Simulation summary

Compound & Space group & Theory & Remark & Net magnetic moment per formula unit [μB] \\
\hline
Mn4GeTe5 & R-3m & optB88-vdW & not the ground state & 18.88 \\
orthorhombic Mn$_6$Co$_5$Ni & Immm & DFT (r2SCAN) & - & 25.21 \\
orthorhombic KCoUTe$_3$ & Cmcm & r2SCAN+rVV10 & - & 0.00 \\
rhombohedral MnAg$_4$O$_2$ & R$\bar{3}$m & DFT (r2SCAN) & - & 0.00 \\
D022 Mn$_3$Ga & I4/mmm & DFT (PBEsol) & - & 1.60 \\
monoclinic PtSi$_2$As$_4$ & P2$_1$/c & r2SCAN+rVV10 & - & 0.00 \\
trigonal AlSi$_4$As & P3m1 & r2SCAN+rVV10 & - & 0.00 \\
tetragonal ScSbTe & P4/nmm & DFT (r2SCAN) & - & 0.00 \\
tetragonal Ba2TmCu3O6 & P4/mmm & DFT (PBEsol) & other calculations of this phase find no net moment & 2.09 \\
hexagonal EuNb$_6$Cd$_2$Sn$_4$ & P6/mmm & PBE+U & another spin order may be lower & 7.37 \\
tetragonal KBiF4 & P4/mmm & DFT (r2SCAN) & - & 0.00 \\
tetragonal YMoGe & P4/nmm & DFT (r2SCAN) & - & 0.40 \\
triclinic TiAlBr$_2$Cl$_4$ & P$\bar{1}$ & DFT (PBEsol) & another spin order may be lower & 1.00 \\
triclinic CoSnF$_7$ & P$\bar{1}$ & HSE06+D3 & - & 0.00 \\
monoclinic Na$_3$NiSiO$_4$(CO$_3$) & P2$_1$/m & r2SCAN+U & - & 1.00 \\
monoclinic CaAu$_{11}$Al & C2/m & DFT (r2SCAN) & - & 0.00 \\
CaYFe4Si4 & P4/mmm & DFT (r2SCAN) & - & 9.33 \\
Co2ZnAl3 & P4/mmm & hybrid DFT (HSE06) & other calculations of this phase find no net moment & 1.35 \\
cubic FeGa & Pm$\bar{3}$m & r2SCAN+SOC & - & 2.25 \\
Hf3N2 & Immm & DFT (r2SCAN) & - & 0.00 \\
triclinic HClO$_3$ & P1 & r2SCAN+D4 & - & 0.00 \\
Nb2Te2ICl5 & P2 & r2SCAN+D4 & - & 0.00 \\
1T-MnSe$_2$ & - & PBEsol+SOC & - & 2.90 \\
hexagonal Fe$_2$HfSb & P6$_3$/mmc & DFT (r2SCAN) & - & 0.00 \\